[DFT (PBEsol)] K2HgSe2 (space group C2/m): lowest ω_opt(Γ) (< 0 if imaginary) = 12.38 cm-1
[DFT (r2SCAN)] WMo (space group P4/nmm), (001) surface, ending in WMo over 2 W: E_vac − E_F = 3.94 eV